Calculated properties

V2SSe3 (space group Pmn21), on the lattice of Sn2SSe3 | PBEsol+DMFT | γ 117.00 mJ/(mol K²)
Co1 Ga1 Hf1 Rh1 (space group F-43m, cubic) | PBEsol+DMFT | γ 21.324 mJ/(mol K²)
Y2Ni2O7 (space group Fd-3m) | r2SCAN+U | isochoric molar heat capacity at 50 K 20 J/(mol K) | isochoric molar heat capacity at 100 K 65 J/(mol K) | isochoric molar heat capacity at 200 K 152 J/(mol K) | isochoric molar heat capacity at 298 K 201 J/(mol K) | isochoric molar heat capacity at 600 K 252 J/(mol K) | isochoric molar heat capacity at 1000 K 266 J/(mol K)
Mn1 N3 Sr2 (space group P-1, triclinic) | r2SCAN | 50 K vibrational entropy 10.8 J/(mol K) | 100 K vibrational entropy 40.2 J/(mol K) | 200 K vibrational entropy 95.4 J/(mol K) | 298 K vibrational entropy 138.6 J/(mol K) | 600 K vibrational entropy 229.8 J/(mol K) | 1000 K vibrational entropy 303.0 J/(mol K)
Ba2 Cu1 Rh1 Zn6 (space group Fm-3m, cubic) | r2SCAN | ΔE_hull 56 meV/atom | cohesive energy (E_coh) 2.47 eV per atom | DOS at EF 0.30 per eV per atom | unrenormalised electronic heat capacity coefficient 7.2 mJ/(mol K²) | mass density 6.21 g/cm³
C1 In1 N1 Sc3 (space group P-3m1, trigonal) | r2SCAN | ΔE_hull 83 meV/atom | cohesive energy (E_coh) 5.58 eV per atom | DOS at EF 0.47 per eV per atom | unrenormalised electronic heat capacity coefficient 6.66 mJ/(mol K²) | mass density 4.77 g/cm³
Ga4 Ni1 Pt1 Y2 (space group Amm2, orthorhombic) | r2SCAN | ΔE_hull 19 meV/atom | cohesive energy (E_coh) 4.58 eV per atom | DOS at EF 0.36 per eV per atom | unrenormalised electronic heat capacity coefficient 6.80 mJ/(mol K²) | mass density 8.30 g/cm³ | SOC-corrected formation energy -0.841 eV per atom
TaIrZn (space group Cmcm) | r2SCAN | ΔE_hull 0.0 meV/atom | cohesive energy (E_coh) 6.02 eV per atom | DOS at EF 0.41 per eV per atom | unrenormalised electronic heat capacity coefficient 2.91 mJ/(mol K²) | mass density 15.49 g/cm³ | SOC-corrected formation energy -0.517 eV per atom
Au1 La4 Ru1 (space group C2/c, monoclinic) | r2SCAN | ΔE_hull 42 meV/atom | cohesive energy (E_coh) 4.70 eV per atom | DOS at EF 0.96 per eV per atom | unrenormalised electronic heat capacity coefficient 13.56 mJ/(mol K²) | mass density 7.90 g/cm³ | SOC-corrected formation energy -0.468 eV per atom
Cr2 O8 Sr3 (space group R-3m, rhombohedral) | r2SCAN | ΔE_hull 0.0 meV/atom | DOS at EF 0.20 per eV per atom | unrenormalised electronic heat capacity coefficient 6.2 mJ/(mol K²) | mass density 4.57 g/cm³
Ba4Sr3Au (space group P4/mmm) | r2SCAN | ΔE_hull 36 meV/atom | cohesive energy (E_coh) 2.32 eV per atom | DOS at EF 0.78 per eV per atom | unrenormalised electronic heat capacity coefficient 14.80 mJ/(mol K²) | mass density 3.95 g/cm³ | SOC-corrected formation energy -0.199 eV per atom
Bi2 La4 P1 Se1 (space group P2/m, monoclinic) | r2SCAN+rVV10 | ΔE_hull 51 meV/atom | cohesive energy (E_coh) 5.20 eV per atom | DOS at EF 0.32 per eV per atom | unrenormalised electronic heat capacity coefficient 6.00 mJ/(mol K²) | mass density 7.05 g/cm³ | SOC-corrected formation energy -1.661 eV per atom
Mn1 O4 Sb1 (space group Cmmm, orthorhombic) | r2SCAN+U | isochoric molar heat capacity at 50 K 10.8 J/(mol K) | isochoric molar heat capacity at 100 K 37.8 J/(mol K) | isochoric molar heat capacity at 200 K 82.2 J/(mol K) | isochoric molar heat capacity at 298 K 108.6 J/(mol K) | isochoric molar heat capacity at 600 K 136.8 J/(mol K) | isochoric molar heat capacity at 1000 K 144.6 J/(mol K)
Co1 Mo2 Ni1(100) surface (space group I4/mmm, tetragonal), 5.5-Å-thick slab | PBEsol+DMFT | γ 20.416 mJ/(mol K²)
Nd2Co5B2 (space group Cmcm) | r2SCAN | ΔE_hull 93 meV/atom | DOS at EF 0.54 per eV per atom | unrenormalised electronic heat capacity coefficient 11.43 mJ/(mol K²) | mass density 8.64 g/cm³ | non-4f contribution to the total magnetic moment 1.58 μB per formula unit
Li4 O5 U1 (space group I4/m, tetragonal) | r2SCAN | isochoric molar heat capacity at 50 K 21 J/(mol K) | isochoric molar heat capacity at 100 K 76 J/(mol K) | isochoric molar heat capacity at 200 K 158 J/(mol K) | isochoric molar heat capacity at 298 K 197 J/(mol K) | isochoric molar heat capacity at 600 K 234 J/(mol K) | isochoric molar heat capacity at 1000 K 244 J/(mol K)
La2 O7 Zr2 (space group C2/m, monoclinic) | PBEsol | wavenumber of the lowest-lying optical phonon at the Brillouin zone centre (negative if imaginary) 83.18 cm^-1 | orientation-averaged linear thermal expansion coefficient αL(300 K) 0.077 ×10⁻⁶ K⁻¹ | Grüneisen γ(300 K) 0.011 | Cp (300 K) 222.2 J/(mol K) | 298.15 K entropy 257.2 J/(mol K); vs expt.: La2 O7 Zr2 (pyrochlore, Fd-3m): linear thermal expansion coefficient 9.1 10⁻⁶/K (293 to 1273 K, mean value)
WMo2Te4S2 (space group P3m1) | r2SCAN+rVV10 | ΔE_hull 92 meV/atom | cohesive energy (E_coh) 4.48 eV per atom | DOS at EF 0.06 per eV per atom | unrenormalised electronic heat capacity coefficient 1.26 mJ/(mol K²) | mass density 7.45 g/cm³ | SOC-corrected formation energy -0.403 eV per atom
Fe8 Mg1 Ti3 (space group R3m, rhombohedral) | PBEsol+DMFT | γ 111.36 mJ/(mol K²)
Pd5 Pt5 V2 (space group C2/m, monoclinic) | r2SCAN | ΔE_hull 1 meV/atom | cohesive energy (E_coh) 5.19 eV per atom | DOS at EF 1.00 per eV per atom | unrenormalised electronic heat capacity coefficient 28.2 mJ/(mol K²) | mass density 15.11 g/cm³ | SOC-corrected formation energy -0.331 eV per atom
Ni3 Pt1 (space group I4/mmm, tetragonal) | r2SCAN | ΔE_hull 0.0 meV/atom | cohesive energy (E_coh) 5.00 eV per atom | DOS at EF 1.16 per eV per atom | unrenormalised electronic heat capacity coefficient 10.92 mJ/(mol K²) | mass density 12.98 g/cm³ | SOC-corrected formation energy -0.087 eV per atom
Co1 Ni1 (space group R-3m, rhombohedral) | PBEsol+DMFT | γ 35.78 mJ/(mol K²)
Se6 Ta1 Ti1 Zr1 (space group P3m1, trigonal), biaxial ε∥ = -3%, (0001) plane | PBEsol+DMFT | γ 7.677 mJ/(mol K²)
HgAsP (space group P-1) | r2SCAN+rVV10 | ΔE_hull 105 meV/atom | cohesive energy (E_coh) 2.34 eV per atom | DOS at EF 0.28 per eV per atom | unrenormalised electronic heat capacity coefficient 2.01 mJ/(mol K²) | mass density 7.49 g/cm³ | SOC-corrected formation energy 0.107 eV per atom
Cu1 Pd1 Pt1 Ru1 (space group F-43m, cubic) | PBEsol+DMFT | γ 42.96 mJ/(mol K²)
ordered Ga0.5Al0.5As (space group P3m1, trigonal) | PBEsol | 298.15 K entropy 61.32 J/(mol K)
Au3 Pd13 (space group Amm2, orthorhombic) | r2SCAN | ΔE_hull 11 meV/atom | cohesive energy (E_coh) 4.00 eV per atom | DOS at EF 1.28 per eV per atom | unrenormalised electronic heat capacity coefficient 48.3 mJ/(mol K²) | mass density 13.28 g/cm³ | SOC-corrected formation energy -0.037 eV per atom
Cu1 Ga4 Pt1 (space group P4/mmm, tetragonal) | r2SCAN | ΔE_hull 0.0 meV/atom | cohesive energy (E_coh) 3.85 eV per atom | DOS at EF 0.33 per eV per atom | unrenormalised electronic heat capacity coefficient 4.68 mJ/(mol K²) | mass density 8.90 g/cm³ | SOC-corrected formation energy -0.360 eV per atom
Ca3Au2Ga4 (space group C2/m) | r2SCAN | ΔE_hull 14 meV/atom | cohesive energy (E_coh) 3.42 eV per atom | DOS at EF 0.40 per eV per atom | unrenormalised electronic heat capacity coefficient 8.46 mJ/(mol K²) | mass density 6.81 g/cm³ | SOC-corrected formation energy -0.714 eV per atom
Co1 Cu1 Nb1 Rh1 (space group F-43m, cubic) | PBEsol+DMFT | γ 4.196 mJ/(mol K²)
La1 Pt3 Si1 (space group P4mm, tetragonal) | PBEsol with the coupling to phonons | Sommerfeld coefficient 12.13 mJ/(mol K²); vs expt.: Sommerfeld coefficient 9 mJ/(mol K²) (specific heat)
B2 Ca2 In1 Rh5 (space group P4/mbm, tetragonal) | r2SCAN | ΔE_hull 0.0 meV/atom | cohesive energy (E_coh) 5.27 eV per atom | DOS at EF 0.32 per eV per atom | unrenormalised electronic heat capacity coefficient 7.4 mJ/(mol K²) | mass density 8.31 g/cm³